Calculated properties

Compound & Space group & Theory & Remark & Result \\
\hline
Bi$_3$AsTe$_6$ & R3m, no. 160 & r2SCAN+SOC & The undoped crystal's own electrons and holes change the coefficient by 10 μV/K or more up to 10¹⁹ per cm³ at 300 K, up to 10²⁰ at 600 K and up to 10²⁰ at 900 K, and the second set's often at heavier doping and lower temperature too. Those values, of which some even have their sign reversed, hang on the gap, and on giving electrons and holes the same relaxation time. r2SCAN usually makes a gap too narrow. HSE06 gives these bands a gap of 0.07 eV & intrinsic Seebeck coefficient at 300 K with DOS scattering -85 μV K⁻¹; intrinsic Seebeck coefficient at 600 K with DOS scattering -73 μV K⁻¹; intrinsic Seebeck coefficient at 900 K with DOS scattering -74 μV K⁻¹ \\
Ti2TeSe6 & C2/m & HSE06+SOC & - & intrinsic Seebeck coefficient at 300 K with DOS scattering 437 μV K⁻¹; intrinsic Seebeck coefficient at 600 K with DOS scattering 274 μV K⁻¹; intrinsic Seebeck coefficient at 900 K with DOS scattering 205 μV K⁻¹ \\
CuGa2AsSe2 & I-4m2 & r2SCAN+SOC & The undoped crystal's own electrons and holes change the coefficient by 10 μV/K or more up to 10¹⁸ per cm³ at 300 K, up to 10¹⁹ at 600 K and up to 10²⁰ at 900 K, and the second set's often at heavier doping and lower temperature too. Those values, of which some even have their sign reversed, hang on the gap, and on giving electrons and holes the same relaxation time. r2SCAN usually makes a gap too narrow. HSE06 gives these bands a gap of 0.82 eV & intrinsic Seebeck coefficient at 300 K with DOS scattering -232 μV K⁻¹; intrinsic Seebeck coefficient at 600 K with DOS scattering -111 μV K⁻¹; intrinsic Seebeck coefficient at 900 K with DOS scattering -76 μV K⁻¹ \\
La$_5$YN$_6$ & C2/m, no. 12 & r2SCAN+SOC & The undoped crystal's own electrons and holes change the coefficient by 10 μV/K or more up to 10¹⁸ per cm³ at 300 K, up to 10²⁰ at 600 K and up to 10²⁰ at 900 K, and the second set's often at heavier doping and lower temperature too. Those values, of which some even have their sign reversed, hang on the gap, and on giving electrons and holes the same relaxation time. r2SCAN usually makes a gap too narrow. HSE06 gives these bands a gap of 0.74 eV & intrinsic Seebeck coefficient at 300 K with DOS scattering -337 μV K⁻¹; intrinsic Seebeck coefficient at 600 K with DOS scattering -242 μV K⁻¹; intrinsic Seebeck coefficient at 900 K with DOS scattering -194 μV K⁻¹ \\
CaZn$_2$P$_2$ & P-3m1, no. 164 & HSE06+SOC & - & intrinsic Seebeck coefficient at 900 K with DOS scattering 166 μV K⁻¹ \\
ordered W$_{0.75}$Mo$_{0.25}$S$_2$ & P-6m2, no. 187 & HSE06+SOC & - & intrinsic Seebeck coefficient at 600 K with DOS scattering 206 μV K⁻¹; intrinsic Seebeck coefficient at 900 K with DOS scattering 262 μV K⁻¹ \\
Sr$_2$ZnSbN & P2$_1$/m, no. 11 & HSE06+SOC & - & intrinsic Seebeck coefficient at 600 K with DOS scattering 824 μV K⁻¹; intrinsic Seebeck coefficient at 900 K with DOS scattering 562 μV K⁻¹ \\
Cd$_5$ZnO$_6$ & C2/m, no. 12 & r2SCAN+SOC & The undoped crystal's own electrons and holes change the coefficient by 10 μV/K or more up to 10¹⁹ per cm³ at 300 K, up to 10²⁰ at 600 K and up to 10²⁰ at 900 K, and the second set's often at heavier doping and lower temperature too. Those values, of which some even have their sign reversed, hang on the gap, and on giving electrons and holes the same relaxation time. r2SCAN usually makes a gap too narrow. HSE06 gives these bands a gap of 1.02 eV & intrinsic Seebeck coefficient at 300 K with DOS scattering -265 μV K⁻¹; intrinsic Seebeck coefficient at 600 K with DOS scattering -128 μV K⁻¹; intrinsic Seebeck coefficient at 900 K with DOS scattering -94 μV K⁻¹ \\
Ag3BiCd2O6 & C2/m & HSE06+SOC & - & intrinsic Seebeck coefficient at 600 K with DOS scattering -603 μV K⁻¹; intrinsic Seebeck coefficient at 900 K with DOS scattering -398 μV K⁻¹ \\
Cs2SiAs2 & Ibam & r2SCAN+SOC & - & intrinsic Seebeck coefficient at 900 K with DOS scattering 464 μV K⁻¹ \\
LaAgOTe & P4/nmm, no. 129 & r2SCAN+SOC & - & intrinsic Seebeck coefficient at 900 K with DOS scattering 916 μV K⁻¹ \\
cubic Na3PSe4 & I-43m & r2SCAN+SOC & - & intrinsic Seebeck coefficient at 900 K with DOS scattering -740 μV K⁻¹ \\